First-principles data

trigonal TlPbDyCl6 (P-31c); r2SCAN+rVV10; conduction-band effective mass: 1.80 m_0
tetragonal BiCu2GaSe4 (I-42m); r2SCAN+rVV10; valence-band hole effective mass within the ab plane: 0.65 m_0; hole effective mass along the c axis: 5.2 m_0
tetragonal Rh3Al (I4/mmm); r2SCAN meta-GGA; imaginary part of the interband dielectric function at 0.5 eV: 90; imaginary part of the interband dielectric function at 0.75 eV: 67; imaginary part of the interband dielectric function at 1 eV: 60; imaginary part of the interband dielectric function at 1.25 eV: 50; imaginary part of the interband dielectric function at 1.5 eV: 50; imaginary part of the interband dielectric function at 2 eV: 34
HfTeF2 (R3m); DFT (PBEsol) (remark: without LO-TO splitting); maximum zone-center phonon frequency (no LO-TO splitting): 501 cm-1
orthorhombic Ta2O5 (Cmcm); HSE06 hybrid DFT; calculated bandgap: 4.67 eV; vs experiment: Ta2O5 (phase not stated): band gap 3.9 eV
Ga2TeS (Cm), neutral Ga-on-S antisite (site 3 of 3), 36-atom cell, from the pure elements; rMS-RPBEl (remark: doubtful: it includes the strain energy of another functional's geometry); formation enthalpy: 2.90 eV
triclinic Bi5MnFe4O15 (P1); r2SCAN+U; closest Mn–O contact distance: 1.91 angstrom; closest Fe–O contact distance: 1.93 angstrom; closest Bi–O contact distance: 2.22 angstrom
tetragonal Ga2GeTe4 (I-4); r2SCAN+rVV10 shifted to the HSE06 gap; calculated absorption onset energy minus bandgap: 1.03 eV; photon energy at which the direct absorption coefficient reaches 10 μm⁻¹: 1.64 eV; direct contribution to the absorption coefficient at 589 nm: 26 per μm; ideal solar conversion efficiency of a 0.5 micron thick PV cell without phonon-assisted absorption: 6.9 %
orthorhombic Rb2ZnH4 (Pnma), rubidium-site barium (BaRb), 4c position, (x, y, z) = (0.02, 0.25, 0.18), μ_i fixed by equilibrium with the crystal's decomposition products; r2SCAN with HSE06 band edges (remark: further charges may be stable); E_form at the VBM (q = +1): -1.99 eV
KLiCdS2 (P3m1); r2SCAN meta-GGA; ab-plane effective electron mass: 0.23 m_0; m_e* along c: 0.36 m_0
trigonal Li2UBr6 (P-31c); HSE06 hybrid DFT; calculated bandgap: 3.02 eV
Sc6Zn2Ga (Immm); r2SCAN meta-GGA; magnetic moment: 0.00 μB per atom
CaMg2/zinc oxide (10-10) interface; r2SCAN meta-GGA; interfacial energy γ: -6.80 J/m^2
triclinic Ti10ON (P-1), +2% strain applied along the [001] axis; HSE06 hybrid DFT; V/N: 14.9 A^3/atom
triclinic CsTiSe2S (P-1); r2SCAN+rVV10; principal component of the electric field gradient at the cesium site: 4.58 ×10²¹ V/m²; EFG asymmetry parameter η at the Cs site: 0.33; Cs quadrupolar coupling constant C_Q (absolute value): 0.379 MHz; maximum cesium nuclear quadrupole resonance (NQR) frequency: 0.080 MHz; principal component of the electric field gradient at the titanium site: -1.91 ×10²¹ V/m²; EFG asymmetry parameter η at the Ti site: 0.98
orthorhombic ZnInON (Pmc21), T/K = 300; r2SCAN meta-GGA; κ_L: 16 W/mK; lattice contribution to thermal conductivity in the isotopically pure limit: 17 W/mK; polycrystalline lattice thermal conductivity (100 nm grain size): 8.0 W/mK; lattice thermal diffusivity α_L: 6.9 mm²/s; heat capacity at constant volume (C_v): 2.40 MJ/(m³ K); heat-capacity-weighted relative anharmonic linewidth (% of phonon frequency): 1.8
Mg2RhAg (Fm-3m); r2SCAN meta-GGA; Drude plasma energy ħΩ_p: 6.62 eV; r.m.s. Fermi speed: 8.61 ×10⁵ m/s; figure of merit ρ_0λ: 10.1 ×10⁻¹⁶ Ω m²
tetragonal PtAu8 (I4/mmm); r2SCAN meta-GGA; density of states within about 0.2 eV of the Fermi energy: 0.279 states/eV per atom
hexagonal Y2O2S (P-3m1); r2SCAN meta-GGA; average longitudinal optical (LO) phonon energy: 61 meV
MgCl2, two-dimensional crystal, strained -0.5% along both in-plane axes; DFT-LDA (remark: without LO-TO splitting); maximum zone-center phonon frequency (no LO-TO splitting): 411 cm-1
orthorhombic Ba2Lu2O5 (Ima2); r2SCAN meta-GGA; shear modulus: 47.4 GPa; modulus of elasticity in tension: 122 GPa; negative ratio of transverse to axial strain: 0.29; mass density: 7.31 g/cm^3; modulus of hydrostatic compression: 97.8 GPa; elastic anisotropy index Aᵁ: 0.07
monoclinic Fe2P2O7 (P21/c), T/K = 300; r2SCAN+U; a-axis lattice thermal conductivity: 1.6 W/mK; κ_L along b: 2.1 W/mK
Y3Sc2Rh3 (Cmcm); r2SCAN meta-GGA; calculated bandgap: 0.00 eV
Sn4S5 (I4/m); r2SCAN+rVV10; worst-axis ρ_0λ: 27.4 ×10⁻¹⁶ Ω m²